Compound, Symmetry, System, Theory, Atomic volume [Å^3/atom]
Cs2Al2P2S, C2/m, -1% biaxial strain in the (001) plane, PET-OMat-S (machine-learned potential), 28